First-principles data

formula  space group  functional  result
Co$_7$AuAs$_{16}$O$_{48}$  P1, no. 1  r2SCAN+U  unit cell volume 732.2 Å³; number of atoms in the cell 72; volume per atom 10.17 Å³
CdSnSbP  I2$_1$2$_1$2$_1$, no. 24  r2SCAN+rVV10  volume of the conventional unit cell (Z = 4) 472.2 Å³
Sc$_4$RuAl  C2/c, no. 15  r2SCAN  unit cell volume (Z = 4) 522.2 Å³
Mg$_4$BC  P3m1, no. 156  PET-OMat-S (machine-learned potential)  cell volume 89.37 Å³; number of formula units Z 1
BaMnO2S  P4/mmm  PBEsol  unit cell volume 74.96 Å³; number of formula units Z 1
MgSc$_3$O  Pmmm, no. 47  HSE06  volume of the conventional unit cell 92.85 Å³; number of atoms in the cell 5
TaCoSi  R$\bar{3}$m, no. 166  SevenNet-l3i5 (machine-learned potential)  cell volume (hexagonal axes, Z = 6) 273.2 Å³
SnV$_2$O$_6$  C2/m, no. 12  r2SCAN+U  cell volume V 188.6 Å³; number of formula units Z 2